Simulation summary

SrIrO4 (C2/c) was studied in r²SCAN, where its bulk modulus equals 74 GPa.
Within PBEsol, ScZr2N3 (Immm) is found to have a volume of 12 Å³ per atom.
TaB2 deposited on diamond (111) was studied in r²SCAN, where its interface energy equals 2.65 J/m².
Within r²SCAN, Ba4AlSbO8 (Cmmm) (at 300 K) is found to have a lattice thermal conductivity of 4.9 W/(m K), an isotopically pure lattice thermal conductivity of 4.9 W/(m K), a lattice thermal conductivity in 100 nm grains of 3.2 W/(m K), a lattice thermal diffusivity of 2.2 mm²/s, an isochoric heat capacity of 2.24 MJ/(m³ K) and a heat capacity weighted anharmonic linewidth percent of frequency of 2.5.